Simulation summary

Pt2CrAl (space group I4/mmm, #139) by r2SCAN meta-GGA → energy above hull 25 meV/atom, cohesive energy 5.38 eV/atom, states at Fermi level 0.31 per eV per atom, unenhanced Sommerfeld coefficient 2.96 mJ/(mol K²), density 13.43 g/cm³, formation energy with spin-orbit coupling -0.747 eV/atom
Ba2MgSi2O7 (space group P-42_1m, #113) by r2SCAN meta-GGA → isochoric heat capacity (50 K) 42 J/(mol K), isochoric heat capacity (100 K) 97 J/(mol K), isochoric heat capacity (200 K) 169 J/(mol K), isochoric heat capacity (298 K) 212 J/(mol K), isochoric heat capacity (600 K) 268 J/(mol K), isochoric heat capacity (1000 K) 287 J/(mol K)
NiInGe (space group P4/nmm, #129) by PET-MAD, harmonic, on a structure that the potential relaxed and DFT didn't → ratio of the lowest phonon gap's upper edge to its lower (1 if there is no gap) by a learned potential 1, zero-point energy by a learned potential 27.5 meV per atom, vibrational entropy at 298 K by a learned potential 107.4 J/(mol K)
amorphous Ge13Se50Te37 by r2SCAN+rVV10 (remark: a learned potential made the glass) → vibrational entropy at 300 K 5.46 k_B per atom, zero-point energy 22.8 meV/atom
PdNb2Se6 (space group C2/m, #12), (100) plane strained biaxially by -1% by PBEsol+DMFT → electronic heat capacity coefficient γ 4.725 mJ/(mol K²)
Mg2VO3(PO4) (space group Cm, #8) by r2SCAN meta-GGA → isochoric heat capacity (50 K) 21 J/(mol K), isochoric heat capacity (100 K) 69 J/(mol K), isochoric heat capacity (200 K) 143 J/(mol K), isochoric heat capacity (298 K) 186 J/(mol K), isochoric heat capacity (600 K) 241 J/(mol K), isochoric heat capacity (1000 K) 261 J/(mol K)
Ni4Sn5Ge3 (space group P-43m, #215), under uniaxial strain of +1.6% in the [001] direction by PBEsol+DMFT → electronic heat capacity coefficient γ 9.18 mJ/(mol K²)
Mg2Pd3Cu2 (space group C2/m, #12) by r2SCAN meta-GGA → energy above hull 74 meV/atom, cohesive energy 3.77 eV/atom, states at Fermi level 0.34 per eV per atom, unenhanced Sommerfeld coefficient 5.67 mJ/(mol K²), density 8.13 g/cm³
CaCu5 (space group P6/mmm, #191), element: Ca by r2SCAN, harmonic → ratio of the lowest phonon gap's upper edge to its lower (1 if there is no gap) by r2SCAN 1, zero-point energy by r2SCAN 29.4 meV per atom, vibrational entropy at 298 K by r2SCAN 204.6 J/(mol K), mean frequency of Ca's vibrations by r2SCAN 168 cm⁻¹, mean force constant of Ca by r2SCAN 73 N/m, root-mean-square displacement of Ca along one axis at 0 K by r2SCAN 0.0533 Å
Ba2MgReN4 (space group P21/m) by r2SCAN meta-GGA → energy above hull 30 meV/atom, cohesive energy 4.95 eV/atom, states at Fermi level 0.45 per eV per atom, unenhanced Sommerfeld coefficient 8.40 mJ/(mol K²), density 6.59 g/cm³, formation energy with spin-orbit coupling -0.883 eV/atom
Cd2Ge2AsP3 (space group C2, #5) by r2SCAN meta-GGA → vibrational entropy (50 K) 34.4 J/(mol K), vibrational entropy (100 K) 89.6 J/(mol K), vibrational entropy (200 K) 184.0 J/(mol K), vibrational entropy (298 K) 252.8 J/(mol K), vibrational entropy (600 K) 384.8 J/(mol K), vibrational entropy (1000 K) 485.6 J/(mol K)
Cs2U2Te5 (space group Cmce, #64) by r2SCAN+rVV10 → energy above hull 15 meV/atom, cohesive energy 4.06 eV/atom, states at Fermi level 0.35 per eV per atom, unenhanced Sommerfeld coefficient 7.47 mJ/(mol K²), density 6.83 g/cm³, formation energy with spin-orbit coupling -1.160 eV/atom
Ba3Zn8Al3 (space group Immm) by r2SCAN meta-GGA → energy above hull 80 meV/atom, cohesive energy 2.25 eV/atom, states at Fermi level 0.46 per eV per atom, unenhanced Sommerfeld coefficient 15.1 mJ/(mol K²), density 5.36 g/cm³
beta-BaCu2S2 by r2SCAN meta-GGA → vibrational entropy (50 K) 30.0 J/(mol K), vibrational entropy (100 K) 78.5 J/(mol K), vibrational entropy (200 K) 148.5 J/(mol K), vibrational entropy (298 K) 195.0 J/(mol K), vibrational entropy (600 K) 279.5 J/(mol K), vibrational entropy (1000 K) 343.0 J/(mol K)
Nb2WVS8 (space group Pmm2, #25) by PBEsol+DMFT → electronic heat capacity coefficient γ 29.66 mJ/(mol K²)
AgNi2Ga (space group P4/mmm, #123) by PBEsol+DMFT → electronic heat capacity coefficient γ 3.028 mJ/(mol K²)
PdBe (space group Pnma, #62) by r2SCAN, harmonic → ratio of the lowest phonon gap's upper edge to its lower (1 if there is no gap) by r2SCAN 1.76, zero-point energy by r2SCAN 55.4 meV per atom, vibrational entropy at 298 K by r2SCAN 46.6 J/(mol K)
FeRuIr2 (space group I4/mmm, #139) by r2SCAN meta-GGA → energy above hull 71 meV/atom, cohesive energy 6.36 eV/atom, states at Fermi level 0.87 per eV per atom, unenhanced Sommerfeld coefficient 8.24 mJ/(mol K²), density 16.56 g/cm³, formation energy with spin-orbit coupling -0.060 eV/atom
Pt3Rh (space group Pm-3m), at 2 GPa by PBEsol+DMFT → electronic heat capacity coefficient γ 20.304 mJ/(mol K²)
Hf3Ni12Ga (space group P4/mmm, #123) by r2SCAN meta-GGA → energy above hull 12 meV/atom, cohesive energy 5.29 eV/atom, states at Fermi level 0.34 per eV per atom, unenhanced Sommerfeld coefficient 12.8 mJ/(mol K²), density 11.14 g/cm³, formation energy with spin-orbit coupling -0.438 eV/atom
TaMoSiC3 (space group Cm, #8) by PBEsol+DMFT → electronic heat capacity coefficient γ 7.656 mJ/(mol K²)
Mn5Rh (space group Cmmm, #65) by r2SCAN meta-GGA → energy above hull 22 meV/atom, cohesive energy 3.80 eV/atom, states at Fermi level 0.52 per eV per atom, unenhanced Sommerfeld coefficient 7.38 mJ/(mol K²), density 7.39 g/cm³
Ta2Mn3Os (space group R-3m, #166) by r2SCAN meta-GGA → energy above hull 29 meV/atom, cohesive energy 5.81 eV/atom, states at Fermi level 0.83 per eV per atom, unenhanced Sommerfeld coefficient 11.70 mJ/(mol K²), density 13.78 g/cm³, formation energy with spin-orbit coupling -0.199 eV/atom
1T-RhTe2 (space group P-3m1) by r2SCAN+rVV10, harmonic → top of the phonon spectrum by r2SCAN 198 cm⁻¹, vibrational entropy at 298 K by r2SCAN 119.7 J/(mol K), frequency of the most imaginary phonon by r2SCAN with dispersion forces (negative, or 0 if there is none) 0 cm⁻¹